We ran r²SCAN+rVV10 on C9H16BNS [#9] and found that its hole mass 7° off the c-axis is 8.4 m₀.

We ran LDA on Ca6SnPbNF [#216] and found that its bulk modulus B0 is 55 GPa.

We ran r²SCAN with HSE06 band edges on Cr incorporated on the Cu sublattice in Y3CuSiS7 [#173] (growth conditions giving the lowest defect formation energy) (remark: further charges may be stable) and found that its ΔEf(q = +4) with the Fermi energy at the VBM is -1.02 eV, its ΔEf(q = +2) with the Fermi energy at the VBM is -2.00 eV, its ΔEf(q = +1) with the Fermi energy at the VBM is -0.50 eV and its ΔEf(q = 0) with the Fermi energy at the VBM is 1.26 eV.

We ran r2SCAN on Sc3CuAu2Zn3 [#189] and found that its mean atoms-in-molecules (AIM) basin volume for Sc is 11.2 Å³, its mean atoms-in-molecules (AIM) basin volume for Cu is 17.0 Å³, its mean atoms-in-molecules (AIM) basin volume for Au is 27.4 Å³ and its mean atoms-in-molecules (AIM) basin volume for Zn is 17.1 Å³.